Computed values

Task: estimate the r2SCAN with HSE06 band edges result for the Ru/InGaP2(110) metal-semiconductor junction (remark: this method failed a lab check: a barrier's change between two contacts on one III–V crystal; this method failed a lab check: a barrier's change between two nitrides or other such compounds on Si or Ge).
Answer: ΦBn 0.508 eV and ΦBp 1.23 eV

Task: estimate the r2SCAN with HSE06 band edges result for YSn3 on ZnO(10-10) (remark: this method failed its lab check).
Answer: ΦBn -0.24 eV and ΦBp 2.74 eV

When TiN on Ga2O3 (β) is measured, the Schottky barrier for electrons is 0.98 eV (3e+17 carriers per cm³, n-type, TiN by ALD at 350 C, ideality factor 1.09, I-V).
Task: estimate the r2SCAN+rVV10 with HSE06 band edges result for a Fm-3m TiN(100) contact to C2/m Ga2O3(100) (remark: this method failed a lab check: a barrier's change between two metals on one substrate).
Answer: ΦBn -0.0758 eV and ΦBp 4.24 eV

Task: estimate the r2SCAN+rVV10 with HSE06 band edges result for the 1L h-BN/VS2 interface.
Answer: ΦBn 4.445 eV and ΦBp 1.175 eV

Q: What does r2SCAN+rVV10 with HSE06 band edges give for R32 Ni3Se2(10-11) on R3m BaTiO3(11-20) (remark: this method failed a lab check: a barrier's change between two metals on one substrate)?
A: The ΦBn is 0.39 eV and the ΦBp is 3.27 eV.

Task: estimate the r2SCAN with HSE06 band edges result for the TaRh3/InP(110) metal-semiconductor junction (remark: this method failed its lab check).
Answer: ΦBn 0.50 eV and ΦBp 0.83 eV

Task: estimate the r2SCAN+rVV10 with HSE06 band edges result for a Fm-3m Rh(110) contact to Fd-3m La2Zr2O7(110) (remark: this method failed a lab check: a barrier's change between two metals on one substrate).
Answer: ΦBn 2.28 eV and ΦBp 3.27 eV

Q: What does r2SCAN with HSE06 band edges give for the CaSi/Si(001) metal-semiconductor junction, with P segregation (remark: this method failed its lab check)?
A: The ΦBn is 0.26 eV and the ΦBp is 0.86 eV.

Q: What does r2SCAN with HSE06 band edges give for the LaPb3/CdTe(110) metal-semiconductor junction (remark: this method failed its lab check)?
A: The ΦBn is -0.43 eV and the ΦBp is 1.67 eV.

Task: estimate the r2SCAN+rVV10 with HSE06 band edges result for P63/mmc C(0001) on R-3 CrCl3(0001) (remark: this method failed a lab check: a barrier's change between two metals on one substrate).
Answer: ΦBn 0.64 eV and ΦBp 3.28 eV

Task: estimate the r2SCAN meta-GGA result for C54-TiSi2(111)//Si(001) interface, S on Si site (1.12×10¹⁴/cm²) (remark: a lone dopant may differ; an idealized interface; this method failed its lab check).
Answer: electron SBH 0.35 eV and Schottky barrier height for holes 0.43 eV

Task: estimate the r2SCAN+rVV10 with HSE06 band edges result for the 1L PdSe2/Cu(110) interface (remark: the sheet didn't stay whole; this method failed a lab check: a barrier's change between two contacts, against spectra).
Answer: ΦBn 0.854 eV and ΦBp 1.39 eV

Q: What does r2SCAN+rVV10 with HSE06 band edges give for a Pm-3m ZrRu(110) contact to P212121 BaGeO3(001) (remark: this method failed a lab check: a barrier's change between two metals on one substrate)?
A: The ΦBn is 0.21 eV and the ΦBp is 5.29 eV.

Q: What does r2SCAN with HSE06 band edges give for the MgEr/AlN(0001) metal-semiconductor junction (remark: this method failed its lab check; 4f levels left out)?
A: The ΦBn is 3.03 eV and the ΦBp is 2.58 eV.

Task: estimate the r2SCAN with HSE06 band edges result for the MgB2/Si(001) metal-semiconductor junction (remark: this method failed its lab check).
Answer: ΦBn 0.47 eV and ΦBp 0.65 eV

Q: What does r2SCAN with hybrid band edges give for amorphous Y0.7Al0.3O1.09N0.27 deposited on GaSb (remark: a learned potential made the glass; this method failed its lab check)?
A: The electron barrier height is 1.93 eV and the hole barrier height is 2.015 eV.

Task: estimate the r2SCAN+rVV10 with HSE06 band edges result for a P6/mmm ThNi2(10-10) contact to Pnma LaInO3(100) (remark: this method failed a lab check: a barrier's change between two metals on one substrate).
Answer: ΦBn 1.39 eV and ΦBp 2.96 eV

Task: estimate the r2SCAN with HSE06 band edges result for the LaRu2/GaSb(110) metal-semiconductor junction (remark: this method failed its lab check).
Answer: ΦBn 0.37 eV and ΦBp 0.17 eV

Q: What does r2SCAN+rVV10 with HSE06 band edges give for a Pmmn Cu3Sn(100) contact to P42/mnm TiO2(101) (remark: this method failed a lab check: a barrier's change between two metals on one substrate)?
A: The ΦBn is 0.500 eV and the ΦBp is 2.87 eV.

Q: What does r2SCAN+rVV10 with HSE06 band edges give for P63/mmc V2AlC(0001) on Pm-3m SrTiO3(110) (remark: this method failed a lab check: a barrier's change between two metals on one substrate)?
A: The ΦBn is 0.08 eV and the ΦBp is 3.25 eV.

Task: estimate the r2SCAN with HSE06 band edges result for the AuGa2/CdSe(000-1) metal-semiconductor junction (remark: this method failed a lab check: a barrier's change between two contacts on one III–V crystal; this method failed a lab check: a barrier's change between two nitrides or other such compounds on Si or Ge).
Answer: ΦBn -0.314 eV and ΦBp 1.73 eV

Experimentally, Pt on HfO2 has a Schottky barrier for electrons of 3.3 eV (film, from band gap minus valence band offset, XPS).
Task: estimate the r2SCAN+rVV10 with HSE06 band edges result for Pt(111) on HfO2(001) (tetragonal zirconia structure).
Answer: ΦBn 2.58 eV

Q: What does r2SCAN meta-GGA give for the interface between PtSi(001) and Si(001) (remark: an idealized interface; this method failed its lab check)?
A: The electron SBH is 0.75 eV and the Schottky barrier height for holes is 0.03 eV.

Q: What does r2SCAN with HSE06 band edges give for the V3Ir/SiGe(110) metal-semiconductor junction (remark: this method failed its lab check)?
A: The ΦBn is 0.57 eV and the ΦBp is 0.46 eV.